Simulation summary

Task: estimate the r2SCAN meta-GGA result for Au7Ga3Sn [C2/m].
Answer: Drude plasma frequency 5.52 eV, root-mean-square Fermi velocity 8.81 ×10⁵ m/s, figure of merit ρ_0λ 15.2 ×10⁻¹⁶ Ω m², minimum plasma energy ħω_p 4.95 eV, maximum Drude plasma frequency 6.18 eV and resistivity × MFP along the best axis 12.7 ×10⁻¹⁶ Ω m²

Task: estimate the r2SCAN meta-GGA result for Ca₃Pt₂Ge₃ [Cmcm].
Answer: Drude plasma frequency 3.50 eV, root-mean-square Fermi velocity 4.70 ×10⁵ m/s, figure of merit ρ_0λ 20.7 ×10⁻¹⁶ Ω m², minimum plasma energy ħω_p 2.45 eV, maximum Drude plasma frequency 4.88 eV and resistivity × MFP along the best axis 11.0 ×10⁻¹⁶ Ω m²

Q: What does r2SCAN meta-GGA give for Ti₅Pt₆Zn [Immm]?
A: The Drude plasma frequency is 2.88 eV, the root-mean-square Fermi velocity is 2.73 ×10⁵ m/s, the figure of merit ρ_0λ is 18.7 ×10⁻¹⁶ Ω m², the minimum plasma energy ħω_p is 2.55 eV, the maximum Drude plasma frequency is 3.26 eV and the resistivity × MFP along the best axis is 13.0 ×10⁻¹⁶ Ω m².

Q: What does r2SCAN meta-GGA give for ZrGaSn [Cmcm]?
A: The Drude plasma frequency is 4.63 eV, the root-mean-square Fermi velocity is 6.05 ×10⁵ m/s, the figure of merit ρ_0λ is 14.9 ×10⁻¹⁶ Ω m², the minimum plasma energy ħω_p is 3.89 eV, the maximum Drude plasma frequency is 5.32 eV and the resistivity × MFP along the best axis is 11.3 ×10⁻¹⁶ Ω m².

Q: What does r2SCAN meta-GGA give for Sr₈Pd₂Pt [C2/m]?
A: The Drude plasma frequency is 2.09 eV, the root-mean-square Fermi velocity is 3.75 ×10⁵ m/s, the figure of merit ρ_0λ is 44.5 ×10⁻¹⁶ Ω m², the minimum plasma energy ħω_p is 1.94 eV, the maximum Drude plasma frequency is 2.28 eV and the resistivity × MFP along the best axis is 38.0 ×10⁻¹⁶ Ω m².

Task: estimate the r2SCAN meta-GGA result for YTiIr₂ [Fm3̄m].
Answer: Drude plasma frequency 4.54 eV, root-mean-square Fermi velocity 4.09 ×10⁵ m/s, figure of merit ρ_0λ 10.7 ×10⁻¹⁶ Ω m² and degree of spin polarization of the current 53 %

Task: estimate the r2SCAN meta-GGA result for BaCa₂Pd₉ [R3̄m].
Answer: Drude plasma frequency 2.76 eV, root-mean-square Fermi velocity 2.59 ×10⁵ m/s, figure of merit ρ_0λ 19.2 ×10⁻¹⁶ Ω m², minimum plasma energy ħω_p 2.05 eV, maximum Drude plasma frequency 3.06 eV and resistivity × MFP along the best axis 15.4 ×10⁻¹⁶ Ω m²

Q: What does r2SCAN meta-GGA give for NbNi6Zn5 [P2/m]?
A: The Drude plasma frequency is 2.79 eV, the root-mean-square Fermi velocity is 2.84 ×10⁵ m/s, the figure of merit ρ_0λ is 21.1 ×10⁻¹⁶ Ω m², the minimum plasma energy ħω_p is 2.27 eV, the maximum Drude plasma frequency is 3.48 eV and the resistivity × MFP along the best axis is 15.0 ×10⁻¹⁶ Ω m².

Q: What does r2SCAN+U give for Sr₄Ti₃TaO₁₂ [Im3̄m]?
A: The Drude plasma frequency is 2.38 eV, the root-mean-square Fermi velocity is 4.18 ×10⁵ m/s, the figure of merit ρ_0λ is 37.8 ×10⁻¹⁶ Ω m² and the degree of spin polarization of the current is 92 %.

Task: estimate the r2SCAN meta-GGA result for Mn₂AlC [R3m].
Answer: Drude plasma frequency 2.74 eV, root-mean-square Fermi velocity 3.04 ×10⁵ m/s, figure of merit ρ_0λ 21.4 ×10⁻¹⁶ Ω m², minimum plasma energy ħω_p 2.32 eV, maximum Drude plasma frequency 2.93 eV and resistivity × MFP along the best axis 20.5 ×10⁻¹⁶ Ω m²

Q: What does r2SCAN meta-GGA give for SrPt₂In₂ [P2₁/m]?
A: The Drude plasma frequency is 4.51 eV, the root-mean-square Fermi velocity is 6.37 ×10⁵ m/s, the figure of merit ρ_0λ is 16.0 ×10⁻¹⁶ Ω m², the minimum plasma energy ħω_p is 3.22 eV, the maximum Drude plasma frequency is 5.30 eV and the resistivity × MFP along the best axis is 11.5 ×10⁻¹⁶ Ω m².

Q: What does r2SCAN meta-GGA give for LaPt₂SnSi [P4/nmm]?
A: The Drude plasma frequency is 4.69 eV, the root-mean-square Fermi velocity is 5.53 ×10⁵ m/s, the figure of merit ρ_0λ is 13.2 ×10⁻¹⁶ Ω m², the minimum plasma energy ħω_p is 3.47 eV, the maximum Drude plasma frequency is 5.19 eV and the resistivity × MFP along the best axis is 10.8 ×10⁻¹⁶ Ω m².